DFT results

Task: estimate the Stillinger-Weber (force field) result for Zn3CdHg6S4Te6 in #6.
Answer: unit-cell volume 558.1 Å³ and number of formula units Z 1

Task: estimate the DFT (r2SCAN) result for V6RhSn in #200.
Answer: volume of the unit cell (8 atoms) 114.1 Å³ and volume per atom 14.26 Å³

Task: estimate the r2SCAN+rVV10 result for Zn2Si2AsP3 in C2.
Answer: conventional cell volume 309.6 Å³, number of formula units Z 2 and volume per atom 19.35 Å³

Task: estimate the BEEF-vdW result for Y4Ir3Cu in P4/mmm.
Answer: volume of the conventional unit cell (Z = 1) 165.5 Å³

Q: What does DFT (r2SCAN) give for LaCoGe2 in Cmcm?
A: The unit cell volume (Z = 4) is 310.4 Å³.

Task: estimate the DFT (r2SCAN) result for Nb3Ta7 in #12.
Answer: conventional cell volume (20 atoms) 361.1 Å³

Task: estimate the optB88-vdW result for SrAgIn2 in R3m.
Answer: volume of the conventional unit cell (hexagonal axes) 344.7 Å³ and number of atoms in the cell 12

Task: estimate the DFT (LDA) result for ZnGa2SeSTe2 in P1.
Answer: unit cell volume (7 atoms) 176.2 Å³ and volume per atom 25.17 Å³

Q: What does DFT (PBE) give for EuAl2Si2 in #164?
A: The cell volume is 106.6 Å³ and the number of atoms in the cell is 5.

Task: estimate the PET-OMAD-S+D3(BJ) (machine-learned potential) result for In2Al3GaSb2As4 in #5.
Answer: unit cell volume 615.6 Å³, number of formula units Z 2 and volume per atom 25.65 Å³

Q: What does PET-OMat-S (machine-learned potential) give for SiGe in #164?
A: The volume of the conventional unit cell (4 atoms) is 87.81 Å³.

Task: estimate the PET-OMat-S (machine-learned potential) result for MgSc2SnSi in #26.
Answer: unit-cell volume (10 atoms) 211.2 Å³ and volume per atom 21.12 Å³

Q: What does DFT (r2SCAN) give for Ga3AlO6 in #12?
A: The cell volume is 406.8 Å³ and the number of atoms in the cell is 40.

Q: What does r2SCAN+rVV10 give for Sr2SnC3 in #25?
A: The conventional cell volume is 246.0 Å³, the number of atoms in the cell is 12 and the volume per atom is 20.50 Å³.

Q: What does DFT (r2SCAN) give for TiFeCo2 in Pm-3m?
A: The unit cell volume (16 atoms) is 198.1 Å³ and the volume per atom is 12.38 Å³.

Q: What does r2SCAN+rVV10 give for CuBeBr3 in #53?
A: The volume of the conventional unit cell (Z = 8) is 986.4 Å³.